We ran SevenNet-l3i5 (machine-learned potential) on Ba7Al3O2 (Cmmm, orthorhombic) and found that its unit cell volume (Z = 2) is 804.0 Å³ and its volume per atom is 33.50 Å³.

We ran r2SCAN+U on Li4Fe2Cr3V3O16 (Cm) and found that its unit cell volume (56 atoms) is 552.2 Å³.

We ran PET-OMat-S (machine-learned potential) on AgSb (P3m1) (remark: doubtful: it relaxed to a cell whose proportions differ from the given one's by over 8%) and found that its unit cell volume is 98.70 Å³ and its number of atoms in the cell is 4.

We ran r2SCAN+D3(BJ) on SnZr3SeTe7 (Pm, monoclinic) and found that its cell volume V is 374.1 Å³, its number of atoms in the cell is 12 and its volume per atom is 31.18 Å³.

When LiNbO3 (Ima2, orthorhombic) is calculated with r2SCAN meta-GGA, the unit cell volume (Z = 8) is 694.8 Å³.

We ran DFT-LDA on YZrP2 (R-3m) and found that its cell volume V (hexagonal axes) is 232.4 Å³, its number of formula units Z is 3 and its volume per atom is 19.36 Å³.

When Ag2MnP2S6 (C2/c, monoclinic) is calculated with r2SCAN+rVV10, the unit-cell volume (Z = 4) is 905.5 Å³ and the volume per atom is 20.58 Å³.

When Ti5Mo (P-1, triclinic) is calculated with r2SCAN+SOC, the cell volume (Z = 1) is 100.8 Å³.

We ran PET-OMat-S (machine-learned potential) on CuSn4 (Ccce) and found that its cell volume (Z = 4) is 500.5 Å³.

We ran MACE-MPA-0 (machine-learned potential) on K3Ag3Bi2 (R-3m, rhombohedral) and found that its unit cell volume (hexagonal axes, Z = 3) is 795.1 Å³.

When HfZr5Se6 (P-62m, hexagonal) is calculated with optB86b-vdW, the unit cell volume is 269.6 Å³, the number of formula units Z is 1 and the volume per atom is 22.46 Å³.

We ran rev-vdW-DF2 on Hg5S2Se3 (R3m, rhombohedral) and found that its cell volume V (hexagonal axes) is 872.9 Å³ and its number of formula units Z is 3.

When Ga3SiCN3 (Pm, monoclinic) is calculated with r2SCAN+rVV10, the volume of the conventional unit cell is 87.76 Å³, the number of formula units Z is 1 and the volume per atom is 10.97 Å³.

When SiC (Pmma, orthorhombic) is calculated with GGA-PBE, the cell volume V (4 atoms) is 43.01 Å³.

When CeIrAl4Ga2 (P4/mmm, tetragonal) is calculated with rVV10, the unit-cell volume (Z = 1) is 150.9 Å³.

When BiNbTe2 (P-3m1, trigonal) is calculated with GGA-PBE, the unit cell volume (Z = 1) is 112.3 Å³ and the volume per atom is 28.08 Å³.

When Cs4(O2)6Br (Im-3) is calculated with r2SCAN meta-GGA, the unit cell volume (Z = 2) is 774.5 Å³.

When ErOsSi (Cmcm, orthorhombic) is calculated with r2SCAN meta-GGA, the cell volume (12 atoms) is 212.8 Å³ and the volume per atom is 17.73 Å³.

We ran GGA-PBEsol on Cd2Hg3Se5 (R3m, rhombohedral) and found that its conventional cell volume (hexagonal axes) is 861.3 Å³ and its number of formula units Z is 3.

We ran DFT-LDA on Ba2Pt3AgSn4 (P-4m2, tetragonal) and found that its cell volume V (10 atoms) is 235.1 Å³.

When SrAg2Si2 (I4/mmm, tetragonal) is calculated with SevenNet-0 (machine-learned potential), the unit cell volume (Z = 2) is 206.5 Å³.

When Au6Si (R-3m, rhombohedral) is calculated with DFT-LDA, the unit cell volume (hexagonal axes) is 345.1 Å³ and the number of atoms in the cell is 21.

When Fe(SO4)F2 (P4/n) is calculated with r2SCAN+U, the cell volume is 239.8 Å³ and the number of formula units Z is 2.

When InAlO3 (I4/mcm, tetragonal) is calculated with SevenNet-l3i5 (machine-learned potential), the unit cell volume (20 atoms) is 202.8 Å³.

When Au2Ag3Pd3 (P4mm) is calculated with DFT-LDA, the cell volume (Z = 1) is 123.3 Å³ and the volume per atom is 15.41 Å³.

We ran r2SCAN+D3(BJ) on 312 MAX phase Ti3C2Ge and found that its unit cell volume is 145.0 Å³, its number of atoms in the cell is 12 and its volume per atom is 12.08 Å³.

When Ba3As2S8 (P-3m1, trigonal) is calculated with LAK, the unit-cell volume is 362.9 Å³ and the number of atoms in the cell is 13.

When B2 OsZr is calculated with MACE-MPA-0 (machine-learned potential), the unit-cell volume is 35.60 Å³ and the number of formula units Z is 1.

We ran r2SCAN meta-GGA on Ag3AsS4 (Pmn2_1, orthorhombic) and found that its unit-cell volume is 360.2 Å³ and its number of formula units Z is 2.

We ran r2SCAN meta-GGA on NdYS3 (Pnma) and found that its volume of the unit cell is 455.6 Å³ and its number of formula units Z is 4.

When ZnAlSbSe (Pca2_1, orthorhombic) is calculated with r2SCAN+rVV10, the unit cell volume is 409.8 Å³ and the number of formula units Z is 4.

When Mg3HgS2Se2 (Pmm2, orthorhombic) is calculated with PET-OMAD-S (machine-learned potential), the cell volume V is 199.1 Å³ and the number of formula units Z is 1.